compound  space group  theory  remark  result
Ni2Ta3  I4/mmm, No. 139  DFT-PBEsol  -  calculated bandgap 0.0 eV
Fe2SrOS2  Pmmn, No. 59  DFT-r2SCAN  -  nearest-neighbour Fe–O distance 1.87 angstrom; nearest-neighbour Fe–S distance 2.30 angstrom; nearest-neighbour Sr–O distance 2.49 angstrom
(100)-oriented LaSeS surface  P21/c, No. 14  r2SCAN+rVV10  -  surface formation energy 0.8 J m⁻²
VCoSi on top of AlGaN2 (10-10)  -  DFT-r2SCAN  -  interface energy 2.52 J m⁻²
IrCo3Nb4  I4/mmm, No. 139  DFT-HSE06  without LO-TO splitting  ω_max(Γ) 274 1/cm
CoLi2NaF6  P1, No. 1  r2SCAN+U  -  energy above the hull (EAH) 20 meV/atom; mass density 3.24 g/cc
Ta7P16O56  P-1, No. 2  DFT-r2SCAN  -  V/N 14 Å³ per atom
ordered Hf0.5Zr0.5Mo2  F-43m, No. 216  DFT-r2SCAN  -  V/N 18 Å³ per atom